First-principles data

Crystal & Space group & Case & Method & Result \\
\hline
tetragonal Ti$_{2}$CrRu & #123 & - & DFT (r2SCAN) & volume 14.5 Å³ per atom \\
tetragonal LaBiCu$_{2}$O$_{2}$S$_{2}$ & #99 & point defect N$_\text{S}$, at (0, 0, 0.51) on Wyckoff site 1a, growth optimized to form this defect & r2SCAN with HSE06 band edges & formation energy with Fermi level in mid gap 3.22 eV \\
Ta2Mo3 & I4/mmm & - & DFT (r2SCAN) & shear modulus 100 GPa; Young's modulus 265 GPa \\
cubic TaNi$_{2}$ & #227 & - & vdW-DF-cx & computed band gap 0.00 eV \\
rhombohedral ThSc$_{2}$ & #166 & - & DFT (r2SCAN) & states at the Fermi level 1.34 per eV per atom \\
ZnIn2GeN4 & Pmn21 & (100) surface & r2SCAN+rVV10 & surface energy 1.82 J/m² \\
rhombohedral Mg$_{4}$NiAu$_{2}$ & #166 & - & DFT (r2SCAN) & shear modulus 33.8 GPa; Young's modulus 88.6 GPa; Poisson ratio 0.31; density 7.25 g/cm³; hydrostatic bulk modulus 78.0 GPa; universal anisotropy index 0.16 \\
orthorhombic Sr$_{3}$AlAs$_{3}$ & #64 & - & r2SCAN+rVV10 & formation energy -1.28 eV per atom \\